Formula; Space group; Method; Remark; Result
helvine (Mn4Be3Si3O12S); -; HSE06; not the ground state; cell volume V (Z = 2) 570.2 Å³
SnSi7C8; F-43m, No. 216; GFN1-xTB (tight binding); -; "unit cell volume 734.1 Å³; number of formula units Z 4"
MoRu intermetallic; P-6m2, No. 187; PET-MAD-S 1.6 (machine-learned potential); -; cell volume V (Z = 1) 29.23 Å³
cesium manganese phosphide (CsMn2P2); I4/mmm, No. 139; r2SCAN; -; cell volume V (10 atoms) 244.7 Å³
tin oxide (SnO2); R32, No. 155; rigid-ion Morse (force field); -; "unit cell volume (hexagonal axes) 783.8 Å³; number of formula units Z 9"
calcium aluminum selenide (CaAl2Se4); Cccm, No. 66; r2SCAN; -; "unit cell volume 711.8 Å³; number of atoms in the cell 28"
MnNiCd6 intermetallic; P4/mmm, No. 123; PET-OMat-S (machine-learned potential); -; "unit-cell volume 145.3 Å³; number of formula units Z 1"
cesium sodium silver fluoride (Cs2NaAgF6); Fm-3m, No. 225; PBEsol; -; "volume of the unit cell 689.5 Å³; number of atoms in the cell 40"